First-principles data

We ran DFT-PBE on orthorhombic GeNi₂Si (space group No. 31) and found that its cell volume is 103.8 Å³ and its number of formula units Z is 2.
We ran r²SCAN+rVV10 on monoclinic Nb₂Se₅Ta (space group No. 11) and found that its cell volume is 1359 Å³, its number of atoms in the cell is 64 and its volume per atom is 21.24 Å³.